Simulation summary

cubic ArOs$_2$O$_6$ (Fd-3m)
functional: r2SCAN+rVV10
atomic volume: 14.2 A^3/atom

zinc-blende AlAs (F-43m), at 2 GPa
functional: HSE06@PBE
calculated smallest direct gap: 3.004 eV
experimental value: AlAs (zincblende, F-43m) at ambient pressure: smallest direct gap = 3.14 eV (300 K, transmission)

orthorhombic AlYO$_3$ (Pnma)
functional: r2SCAN+rVV10
calculated smallest direct gap: 6.24 eV

rhombohedral NbAgN$_2$ (R-3m)
functional: PET-OMat-S (machine-learned potential)
enthalpy of formation: -0.15 eV atom⁻¹